DFT results

crystal	symmetry	functional	remark	result
rhombohedral Ta2MnAl3	#166	r²SCAN+rVV10	-	total magnetic moment per formula unit 0.00 μB
tetragonal NiAu	#129	hybrid DFT (HSE06)	doubtful: the cell isn't fully relaxed; other calculations of this phase find no net moment	total magnetic moment 0.98 μB/formula unit
orthorhombic Cd2ZnS3	#36	r²SCAN+rVV10	-	net magnetic moment 0.00 μB/formula unit
tetragonal TbSF	#129	DFT (r2SCAN)	other calculations of this phase find no net moment	total spin moment 6.0 μB/formula unit
B2 ScPt	Pm-3m	DFT-PBE	-	magnetic moment 0.00 μB/formula unit
CrPuS3	Pnma	DFT (r2SCAN)	-	net magnetic moment 0.00 μB per formula unit
scacchite (manganese chloride)	#166	RPBE	in its own antiferromagnetic order	total spin moment 0.00 μB/formula unit
NaBa8Ag7Te8F8	I-4m2	r²SCAN+rVV10	-	net moment per formula unit 0.00 μB
AlV4S8	F-43m	PBE+D3	-	magnetic moment 0.99 μB per formula unit
triclinic Y2Cu2SeS3	#2	r²SCAN+D4	-	net magnetic moment 0.00 μB/formula unit
Cr3Fe	R-3m	DFT (r2SCAN)	another spin order may be lower	total magnetic moment per formula unit 2.34 μB
tetragonal CeEuOS2	#129	DFT (r2SCAN)	-	total magnetic moment 7.0 μB/formula unit
scheelite-type RbRuO4	-	DFT (r2SCAN)	-	total magnetic moment 0.00 μB per formula unit
orthorhombic CoGaGe2	#63	DFT (r2SCAN)	-	total magnetic moment 0.41 μB/formula unit
monoclinic lithium chromium oxide	#12	PBEsol+U	-	net moment 0.00 μB/formula unit
TiNbN2	R-3m	DFT (r2SCAN)	-	magnetic moment per formula unit 0.00 μB